With r2SCAN meta-GGA, we obtain for recoil-free γ-ray resonance absorption by tin-119 in Mg1 Sc1 Sn2 in I4/mmm a tin isomer shift referenced to SnO2 or CaSnO3 of 2.09 mm/s, a quadrupole splitting ΔEQ of Sn of 1.36 mm/s, an EFG tensor eigenvalue Vzz for Sn of -16.4 ×10²¹ V/m² and an EFG asymmetry (Sn) of 0.00.